Simulation summary

With r2SCAN+DMFT at 600 K with U = 7.1 eV and a fixed double counting, we obtain for tetragonal Fe$_{5}$SiB$_{2}$ in I4/mcm (u: 7.1, double counting: fixed, bands: r2scan, kelvin: 600) a percentage of magnetic-ion-derived states at the poorer edge of the DMFT gap E$_{g}$, reported as 0 if E$_{g}$ is zero or set by a wide band of 0.00 %.

Calculations on cubic perovskite BaCrO3 in Pm-3m (double counting: following, bands: r2scan, kelvin: 600) with r2SCAN+DMFT at 600 K yield a percentage of magnetic-ion-derived states at the poorer edge of the DMFT gap E$_{g}$, reported as 0 if E$_{g}$ is zero or set by a wide band of 0.00 %.

Calculations on monoclinic Na$_{2}$CaLaV$_{4}$O$_{10}$F$_{2}$ in Pm (double counting: fixed, bands: r2scan, kelvin: 600) with r2SCAN+DMFT at 600 K with a fixed double counting yield a percentage of magnetic-ion-derived states at the poorer edge of the DMFT gap E$_{g}$, reported as 0 if E$_{g}$ is zero or set by a wide band of 0.00 %.

Calculations on tetragonal Ti$_{2}$CrGa$_{5}$ in P4/mmm (double counting: fixed, bands: pbesol, kelvin: 600) with PBEsol+DMFT at 600 K with a fixed double counting yield a percentage of magnetic-ion-derived states at the poorer edge of the DMFT gap E$_{g}$, reported as 0 if E$_{g}$ is zero or set by a wide band of 0.00 %.

With PBEsol+DMFT at 600 K with a fixed double counting, we obtain for cubic Ti$_{15}$Mn$_{8}$Co$_{8}$Ga in F$\bar{4}$3m (double counting: fixed, bands: pbesol, kelvin: 600) a percentage of magnetic-ion-derived states at the poorer edge of the DMFT gap E$_{g}$, reported as 0 if E$_{g}$ is zero or set by a wide band of 0.00 %.

Calculations on cubic Sr$_{8}$ScHfV$_{6}$O$_{24}$ in Pm$\bar{3}$m (double counting: following, bands: r2scan, kelvin: 600) with r2SCAN+DMFT at 600 K yield a percentage of magnetic-ion-derived states at the poorer edge of the DMFT gap E$_{g}$, reported as 0 if E$_{g}$ is zero or set by a wide band of 0.00 %.

Calculations on tetragonal BaLaV$_{2}$O$_{6}$ in P4/mmm (double counting: following, bands: r2scan, kelvin: 600) with r2SCAN+DMFT at 600 K yield a percentage of magnetic-ion-derived states at the poorer edge of the DMFT gap E$_{g}$, reported as 0 if E$_{g}$ is zero or set by a wide band of 0.00 %.

Calculations on TiAl3-type VPd$_{3}$ (double counting: fixed, bands: pbesol, kelvin: 600) with PBEsol+DMFT at 600 K with a fixed double counting yield a percentage of magnetic-ion-derived states at the poorer edge of the DMFT gap E$_{g}$, reported as 0 if E$_{g}$ is zero or set by a wide band of 0.00 %.

With r2SCAN+DMFT at 600 K with U = 7.9 eV and a fixed double counting, we obtain for NdCo9Ga4 in #140 (u: 7.9, double counting: fixed, bands: r2scan, kelvin: 600) (remark: 4f levels left out) a percentage of magnetic-ion-derived states at the poorer edge of the DMFT gap E$_{g}$, reported as 0 if E$_{g}$ is zero or set by a wide band of 0.00 %.

With r2SCAN+DMFT at 600 K with a fixed double counting, we obtain for Fe2TiGa in I4/mmm (double counting: fixed, bands: r2scan, kelvin: 600) a percentage of magnetic-ion-derived states at the poorer edge of the DMFT gap E$_{g}$, reported as 0 if E$_{g}$ is zero or set by a wide band of 0.00 %.

With r2SCAN+DMFT at 600 K, we obtain for layered LiCoO2 in R-3m (double counting: following, kelvin: 600) a percentage of magnetic-ion-derived states at the poorer edge of the DMFT gap E$_{g}$, reported as 0 if E$_{g}$ is zero or set by a wide band of 0.00 %.

With r2SCAN+DMFT at 600 K with a fixed double counting, we obtain for cubic WMn in Pm$\bar{3}$m (double counting: fixed, bands: r2scan, kelvin: 600) a percentage of magnetic-ion-derived states at the poorer edge of the DMFT gap E$_{g}$, reported as 0 if E$_{g}$ is zero or set by a wide band of 0.00 %.

Calculations on trigonal BiCrTeO$_{6}$ in P$\bar{3}$1c with PBEsol+DMFT at 600 K yield a percentage of magnetic-ion-derived states at the poorer edge of the DMFT gap E$_{g}$, reported as 0 if E$_{g}$ is zero or set by a wide band of 50 %.

Calculations on monoclinic ScHf$_{2}$TiFe$_{4}$Sn$_{4}$ in Pm (double counting: fixed, bands: r2scan, kelvin: 600) with r2SCAN+DMFT at 600 K with a fixed double counting yield a percentage of magnetic-ion-derived states at the poorer edge of the DMFT gap E$_{g}$, reported as 0 if E$_{g}$ is zero or set by a wide band of 0.00 %.

With PBEsol+DMFT at 600 K with a fixed double counting, we obtain for Co2Sn13 in P-1 a percentage of magnetic-ion-derived states at the poorer edge of the DMFT gap E$_{g}$, reported as 0 if E$_{g}$ is zero or set by a wide band of 0.00 %.

Calculations on tetragonal Sr$_{2}$CoO$_{4}$ in I4/mmm (j: 1.05, double counting: following, bands: r2scan, kelvin: 600) with r2SCAN+DMFT at 600 K with J = 1.05 eV yield a percentage of magnetic-ion-derived states at the poorer edge of the DMFT gap E$_{g}$, reported as 0 if E$_{g}$ is zero or set by a wide band of 0.00 %.